Simulation summary

B2 AlNi in No. 221 / r²SCAN / cell volume V 23.42 Å³ / number of atoms in the cell 2